Computed values

Task: estimate the DFT-r2SCAN result for ZrGe (Fm-3m, cubic).
Answer: computed band gap Eg 0.0 eV
In the lab, ZrGe (Pnma) shows a band gap of 0 eV (metallic, no gap).

Task: estimate the DFT-r2SCAN result for U9N8 (C2/m).
Answer: computed band gap Eg 0.0 eV

Task: estimate the DFT-HSE06 result for KBeH3 (Pnma, orthorhombic).
Answer: computed band gap Eg 5.4 eV

Q: What does G0W0 with spin-orbit coupling give for NaZnPS4 (I-4, tetragonal)?
A: The computed band gap Eg is 4.9 eV.